Crystal  Symmetry  Case  Functional  Result
Pd2CoSb  I4/mmm  double counting: fixed, bands: r2scan, kelvin: 600  r2SCAN+DMFT at 600 K with a fixed double counting  minimum of the magnetic-ion character at the VBM and at the CBM (DMFT, 0 if gapless or if the gap is set by a wide band) 0.00 %
Mn2Ga  I4/mmm  -  PBEsol+DMFT at 600 K with a fixed double counting  minimum of the magnetic-ion character at the VBM and at the CBM (DMFT, 0 if gapless or if the gap is set by a wide band) 0.00 %
Cu₅Co₃  P4/mmm  double counting: fixed, bands: r2scan, kelvin: 600  r2SCAN+DMFT at 600 K with a fixed double counting  minimum of the magnetic-ion character at the VBM and at the CBM (DMFT, 0 if gapless or if the gap is set by a wide band) 0.00 %
VTi₂Sr₃N₆  P4/nmm  double counting: fixed, bands: pbesol, kelvin: 600  PBEsol+DMFT at 600 K with a fixed double counting  minimum of the magnetic-ion character at the VBM and at the CBM (DMFT, 0 if gapless or if the gap is set by a wide band) 0.00 %
Mn₄Nb₃ZrSb₄  P4̄3m  double counting: fixed, bands: r2scan, kelvin: 600  r2SCAN+DMFT at 600 K with a fixed double counting  minimum of the magnetic-ion character at the VBM and at the CBM (DMFT, 0 if gapless or if the gap is set by a wide band) 0.00 %
NiPd11Tl4H3  Pmmm  -  r2SCAN+DMFT at 600 K with a fixed double counting  minimum of the magnetic-ion character at the VBM and at the CBM (DMFT, 0 if gapless or if the gap is set by a wide band) 0.00 %
TiIrGe  Ima2  -  r2SCAN+DMFT at 600 K with a fixed double counting  minimum of the magnetic-ion character at the VBM and at the CBM (DMFT, 0 if gapless or if the gap is set by a wide band) 0.00 %
GaZn₂Mn  P4/mmm  double counting: following, bands: r2scan, kelvin: 600  r2SCAN+DMFT at 600 K  minimum of the magnetic-ion character at the VBM and at the CBM (DMFT, 0 if gapless or if the gap is set by a wide band) 0.00 %
Li5Fe4Co2As6  Cmm2  double counting: fixed, bands: r2scan, kelvin: 600  r2SCAN+DMFT at 600 K with a fixed double counting  minimum of the magnetic-ion character at the VBM and at the CBM (DMFT, 0 if gapless or if the gap is set by a wide band) 0.00 %
Al₂GaFe₃  Pmmm  -  PBEsol+DMFT at 600 K with a fixed double counting  minimum of the magnetic-ion character at the VBM and at the CBM (DMFT, 0 if gapless or if the gap is set by a wide band) 0.00 %; site-averaged persistent magnetic moment μ_Fe in DMFT 1.35 μ_B
Ni₇Ge  Fm3̄m  -  r2SCAN+DMFT at 600 K with a fixed double counting  minimum of the magnetic-ion character at the VBM and at the CBM (DMFT, 0 if gapless or if the gap is set by a wide band) 0.00 %
MnTi₃  Fm3̄m  double counting: fixed, bands: pbesol, kelvin: 600  PBEsol+DMFT at 600 K with a fixed double counting  minimum of the magnetic-ion character at the VBM and at the CBM (DMFT, 0 if gapless or if the gap is set by a wide band) 0.00 %
Nb3Te  Pm-3n  -  r2SCAN+DMFT at 600 K with a fixed double counting  minimum of the magnetic-ion character at the VBM and at the CBM (DMFT, 0 if gapless or if the gap is set by a wide band) 0.00 %
L10 NiFe  -  double counting: fixed, kelvin: 600  r2SCAN+DMFT at 600 K with a fixed double counting  minimum of the magnetic-ion character at the VBM and at the CBM (DMFT, 0 if gapless or if the gap is set by a wide band) 0.00 %
Hf3Ti2Co2Pd13  P4/mmm  double counting: fixed, bands: pbesol, kelvin: 600  PBEsol+DMFT at 600 K with a fixed double counting  minimum of the magnetic-ion character at the VBM and at the CBM (DMFT, 0 if gapless or if the gap is set by a wide band) 0.00 %
Nb₂Fe₂Y₂CaSr₂As₂N₆S  I4/mmm  double counting: fixed, bands: r2scan, kelvin: 600  r2SCAN+DMFT at 600 K with a fixed double counting  minimum of the magnetic-ion character at the VBM and at the CBM (DMFT, 0 if gapless or if the gap is set by a wide band) 0.00 %